{"formula": "Sr3LaP3", "sg": "P213", "xc": "r2SCAN+rVV10", "splitting of the top two valence bands [eV]": 0.00}